Computed values

crystal; system; theory; remark; result
germanium (Ge); O–F defect pair (O_i–F_i); HSE; shallow levels aren't counted; "most positive stable charge state 1 e; lowest stable net charge -1 e"
cubic calcium fluoride; Y–Na defect pair (YCa–NaCa); HSE; shallow levels aren't counted; most positive stable charge state 1 e